{"formula": "ScGaN2", "sg": "Fd-3m, No. 227", "xc": "MACE-MPA-0 (machine-learned potential)", "unit cell volume (64 atoms) [Å³]": 678.5}
{"formula": "Pr5Ga3", "sg": "P4/ncc, No. 130", "xc": "r²SCAN", "unit cell volume (32 atoms) [Å³]": 928.3}
{"formula": "TaNbMoP3", "sg": "P3m1, No. 156", "xc": "PBEsol", "unit cell volume [Å³]": 90.26, "number of formula units Z": 1}
{"formula": "Cd27Be6Ga2S35", "sg": "P1, No. 1", "xc": "r²SCANh", "unit cell volume [Å³]": 1597, "number of formula units Z": 1}